First-principles data

Compound & Space group & Method & Result \\
\hline
Ca$_2$Ga$_3$Si & Pmm2 & r²SCAN & imaginary part of the interband dielectric function at 0.5 eV 9.6; imaginary part of the interband dielectric function at 0.75 eV 5.4; imaginary part of the interband dielectric function at 1 eV 6.9; imaginary part of the interband dielectric function at 1.25 eV 7.8; imaginary part of the interband dielectric function at 1.5 eV 5.2; imaginary part of the interband dielectric function at 2 eV 17 \\
Ca$_2$N (calcium subnitride) & P$\bar{3}$m1 & r²SCAN+rVV10 & imaginary part of the interband dielectric function at 0.5 eV 0.00; imaginary part of the interband dielectric function at 0.75 eV 0.00; imaginary part of the interband dielectric function at 1 eV 0.00; imaginary part of the interband dielectric function at 1.25 eV 0.00; imaginary part of the interband dielectric function at 1.5 eV 0.02; imaginary part of the interband dielectric function at 2 eV 1.6 \\
Sr2Bi4Sb & Fmmm & r²SCAN+rVV10 & imaginary part of the interband dielectric function at 3 eV 4.4; imaginary part of the interband dielectric function at 5 eV 5.4 \\
BaSrRh2N2 & P-4m2 & r²SCAN & imaginary part of the interband dielectric function at 3 eV 7.3; imaginary part of the interband dielectric function at 5 eV 3.3 \\
ScHfRuRh & F-43m & r²SCAN & imaginary part of the interband dielectric function at 0.5 eV 56; imaginary part of the interband dielectric function at 0.75 eV 59; imaginary part of the interband dielectric function at 1 eV 47; imaginary part of the interband dielectric function at 1.25 eV 38; imaginary part of the interband dielectric function at 1.5 eV 26; imaginary part of the interband dielectric function at 2 eV 13 \\
SrZnAl & Pnma & r²SCAN & imaginary part of the interband dielectric function at 0.5 eV 34; imaginary part of the interband dielectric function at 0.75 eV 29; imaginary part of the interband dielectric function at 1 eV 26; imaginary part of the interband dielectric function at 1.25 eV 21; imaginary part of the interband dielectric function at 1.5 eV 22; imaginary part of the interband dielectric function at 2 eV 28 \\
SrMgAu$_2$ & R$\bar{3}$m & r²SCAN & imaginary part of the interband dielectric function at 0.5 eV 48; imaginary part of the interband dielectric function at 0.75 eV 32; imaginary part of the interband dielectric function at 1 eV 17; imaginary part of the interband dielectric function at 1.25 eV 15; imaginary part of the interband dielectric function at 1.5 eV 12; imaginary part of the interband dielectric function at 2 eV 8.3 \\
Mg3Rh2Si & Fd-3m & r²SCAN & imaginary part of the interband dielectric function at 0.5 eV 60; imaginary part of the interband dielectric function at 0.75 eV 34; imaginary part of the interband dielectric function at 1 eV 29; imaginary part of the interband dielectric function at 1.25 eV 24; imaginary part of the interband dielectric function at 1.5 eV 23; imaginary part of the interband dielectric function at 2 eV 23 \\
MgRh6SiAs3 & P-6m2 & r²SCAN & imaginary part of the interband dielectric function at 0.5 eV 50; imaginary part of the interband dielectric function at 0.75 eV 34; imaginary part of the interband dielectric function at 1 eV 32; imaginary part of the interband dielectric function at 1.25 eV 28; imaginary part of the interband dielectric function at 1.5 eV 23; imaginary part of the interband dielectric function at 2 eV 19 \\
LaPtAuSn$_2$ & P2$_1$/m & r²SCAN & imaginary part of the interband dielectric function at 3 eV 12; imaginary part of the interband dielectric function at 5 eV 7.0 \\
RhCu5Al6 & Cmmm & r²SCAN & imaginary part of the interband dielectric function at 3 eV 16; imaginary part of the interband dielectric function at 5 eV 6.9 \\
Y$_2$ZnSi$_2$ & C2/m & r²SCAN & imaginary part of the interband dielectric function at 3 eV 13; imaginary part of the interband dielectric function at 5 eV 9.6 \\